According to DFT (PBEsol), tetragonal HfFe₄Al₈ (I4/mmm) (at 5 GPa) has a density of states within about 0.4 eV of the Fermi level of 0.529 states/eV per atom, a spin polarisation near the Fermi level of -13.50 %, a largest spin moment on one atom of 1.198 μB, a magnetocrystalline anisotropy (positive for an easy axis) of -0.108 meV/atom, a magnetocrystalline anisotropy per volume (positive for an easy axis) of -1.314 MJ/m³ and an orbital moment of the most magnetic element of 0.028 μB.
According to r2SCAN with HSE06 band edges, the N_O defect in orthorhombic BaTi₂O₅ (Pnma) (4c position, (x, y, z) = (0.33, 0.25, 0.07)) (remark: further charges may be stable) has a zero phonon line (electron capture at charge 0) of 2.54 eV, a relaxation energy (electron capture at charge 0) of 1.10 eV, a mean phonon energy (electron capture at charge 0) of 66 meV, a lower bound on the Huang Rhys factor (electron capture at charge 0) of 16.8, a classical barrier to nonradiative capture (electron capture at charge 0) of 0.47 eV and an emission peak if radiative (electron capture at charge 0) of 1.44 eV.
According to DFT (r2SCAN), orthorhombic LuPu₂O₆ (Immm) has a magnetisation of 0.73 T and a spin polarisation at Fermi level of 100 %.
At the DFT (r2SCAN) level, orthorhombic SrCu₂In₅ (Immm) shows a quadrupole coupling size (Cu) of 5.84 MHz and a highest NQR line (Cu) of 2.94 MHz.
At the DFT (r2SCAN) level, hexagonal Y₃CuAl₃Si₂ (P6̄2m) shows a calculated band gap of 0.0 eV.
At the hybrid DFT (HSE06) level, trigonal Cd₃Zn₃SeTe₅ (P3m1) (at 0.5 GPa) (remark: without LO-TO splitting) shows a highest zone-center phonon of 220 cm⁻¹.
According to HSE06@PBE, a sheet of ordered AgBr₀.₅I₀.₅ (bilayer, parallel stacking, I above a hollow site) has a calculated smallest direct gap of 2.273 eV.
According to r2SCAN+U, triclinic V₅O₉ (P1) has a magnetic moment of 0.5 μB per atom.